Calculated properties

| compound | symmetry | theory | result |
|---|---|---|---|
| tetragonal InAsO₄ | I4₁/a | PBEsol | conventional cell volume (Z = 4) 262.4 Å³ |
| cubic RhPt₃ | Pm-3m | r2SCAN | unit-cell volume 59.57 Å³; number of atoms in the cell 4; volume per atom 14.89 Å³ |
| CaCl2 | Pa-3 | r2SCAN | unit cell volume (12 atoms) 310.8 Å³ |
| cubic YPtP | F-43m | PBEsol | cell volume 241.2 Å³; number of atoms in the cell 12 |
| Sc2ZnGa | Fm-3m | r2SCAN | cell volume (Z = 4) 295.5 Å³ |
| K2MgH4 | I4/mmm | r2SCAN | unit-cell volume (Z = 2) 217.6 Å³; volume per atom 15.54 Å³ |
| rhombohedral Ag₄Rh₂HgSi | R3m | optB88-vdW | unit cell volume (hexagonal axes) 399.1 Å³; number of formula units Z 3 |
| orthorhombic CuC₄N₃ | Ima2 | PET-OMat-S+D3(BJ) (machine-learned potential) | unit-cell volume 452.8 Å³; number of formula units Z 4 |